DFT results

Calculations on LaNi12B6 (space group Cmc2_1, orthorhombic) with rev-vdW-DF2 yield a unit cell volume (Z = 4) of 779.8 Å³.